First-principles data

formula, space group, theory, result
Gd5Si4, Pnma, DFT (r2SCAN), Fermi-level DOS projected onto Gd 5d orbitals (per eV per Gd atom) 0.51; Fermi-level DOS projected onto Gd 4f orbitals (per eV per Gd atom) 0.002; Fermi-level DOS projected onto Si 3p orbitals (per eV per Si atom) 0.088
Mg2 Rh1 Sc1, "I4/mmm, #139", DFT (r2SCAN), Fermi-level DOS projected onto Sc 3d orbitals (per eV per Sc atom) 0.58; Fermi-level DOS projected onto Rh 4d orbitals (per eV per Rh atom) 0.19
Ag1 Cu2 Sc6, "Immm, #71", DFT (r2SCAN), Fermi-level DOS projected onto Sc 3d orbitals (per eV per Sc atom) 1.09; Fermi-level DOS projected onto Cu 3d orbitals (per eV per Cu atom) 0.080; Fermi-level DOS projected onto Ag 4d orbitals (per eV per Ag atom) 0.091
Ta3V3Ir2, R32, DFT (r2SCAN), Fermi-level DOS projected onto Ta 5d orbitals (per eV per Ta atom) 0.27; Fermi-level DOS projected onto V 3d orbitals (per eV per V atom) 0.63; Fermi-level DOS projected onto Ir 5d orbitals (per eV per Ir atom) 0.20